DFT results

Crystal, Space group, Case, Theory, Result
monoclinic HoMoO4Cl, C2/m, temp. 300 K, DFT-r2SCAN, frequency below which heat is carried (50%) 46 cm-1; frequency below which heat is carried (90%) 205 cm-1
tetragonal AgCuAl2S4, I-42m, temp. 600 K, DFT-r2SCAN, frequency below which heat is carried (50%) 104 cm-1; frequency below which heat is carried (90%) 214 cm-1
Pt2SeS3, C2/m, at 600 K, r2SCAN+rVV10, frequency below which heat is carried (50%) 71 cm-1; frequency below which heat is carried (90%) 120 cm-1
cubic Ru3Sn7, Im-3m, temp. 600 K, DFT-r2SCAN, frequency below which heat is carried (50%) 41 cm-1; frequency below which heat is carried (90%) 96 cm-1
CsFeMo2O8, P-3, at 300 K, r2SCAN+U, frequency below which heat is carried (90%) 318 cm-1
monoclinic Na2Ti3Cl8, C2/m, temp. 300 K, r2SCAN+U, frequency below which heat is carried (50%) 44 cm-1; frequency below which heat is carried (90%) 120 cm-1
monoclinic CrSnO4, P21/c, temp. 300 K, r2SCAN+U, frequency below which heat is carried (50%) 85 cm-1; frequency below which heat is carried (90%) 230 cm-1
monoclinic IrSiSe, P21/c, temp. 300 K, DFT-r2SCAN, frequency below which heat is carried (50%) 66 cm-1; frequency below which heat is carried (90%) 120 cm-1
monoclinic BaMn2O(PO4)2, C2, temp. 600 K, r2SCAN+U, frequency below which heat is carried (50%) 56 cm-1; frequency below which heat is carried (90%) 178 cm-1
tetragonal MnGaMoO6, P42nm, temp. 300 K, r2SCAN+U, frequency below which heat is carried (50%) 92 cm-1; frequency below which heat is carried (90%) 220 cm-1
NdB3O6, C2/c, at 300 K, DFT-r2SCAN, frequency below which heat is carried (50%) 85 cm-1; frequency below which heat is carried (90%) 608 cm-1
orthorhombic KPd2F5, Pnma, temp. 300 K, DFT-r2SCAN, frequency below which heat is carried (50%) 37 cm-1; frequency below which heat is carried (90%) 293 cm-1
orthorhombic Sr3AlP3, Cmce, temp. 600 K, r2SCAN+rVV10, frequency below which heat is carried (50%) 38 cm-1; frequency below which heat is carried (90%) 92 cm-1
SrMnRhO6, P312, at 300 K, DFT-r2SCAN, frequency below which heat is carried (50%) 75 cm-1; frequency below which heat is carried (90%) 265 cm-1
Ca2ZnPN, P21/m, at 300 K, DFT-r2SCAN, frequency below which heat is carried (50%) 63 cm-1; frequency below which heat is carried (90%) 167 cm-1
hexagonal Sr2Ag2SbP, P-6m2, temp. 600 K, r2SCAN+rVV10, frequency below which heat is carried (50%) 37 cm-1; frequency below which heat is carried (90%) 118 cm-1